Simulation summary

NiMgSc<sub>4</sub> in F-43m; r2SCAN; magnitude of the Ni quadrupole coupling constant 31.6 MHz; highest zero-field quadrupole resonance frequency of the Ni nuclei 15.8 MHz
In<sub>2</sub>CuNiLa in P4/nmm; r2SCAN; magnitude of the Ni quadrupole coupling constant 0.609 MHz; highest zero-field quadrupole resonance frequency of the Ni nuclei 0.305 MHz; EFG V<sub>zz</sub> (Cu) 1.12 ×10²¹ V/m²; η of the EFG at Cu 0.00; magnitude of the Cu quadrupole coupling constant 5.95 MHz; highest zero-field quadrupole resonance frequency of the Cu nuclei 2.97 MHz
Zr<sub>4</sub>GeAs in P4/mcc; r2SCAN; magnitude of the Ge quadrupole coupling constant 62.6 MHz; highest zero-field quadrupole resonance frequency of the Ge nuclei 10.4 MHz; EFG V<sub>zz</sub> (As) 17.6 ×10²¹ V/m²; η of the EFG at As 0.00; magnitude of the As quadrupole coupling constant 132 MHz; highest zero-field quadrupole resonance frequency of the As nuclei 66.2 MHz
In<sub>2</sub>HfSc in P4/mmm; r2SCAN; magnitude of the Hf quadrupole coupling constant 1227 MHz; highest zero-field quadrupole resonance frequency of the Hf nuclei 263 MHz; EFG V<sub>zz</sub> (In) -14.0 ×10²¹ V/m²; η of the EFG at In 0.00; magnitude of the In quadrupole coupling constant 261 MHz; highest zero-field quadrupole resonance frequency of the In nuclei 43.5 MHz